Computed values

With r2SCAN, we obtain for Au6NiZn5 (Immm, no. 71) a volume of 15 Å³/atom.
With rev-vdW-DF2, we obtain for S3Se5VW3 (P3m1, no. 156) a volume of 19 Å³/atom.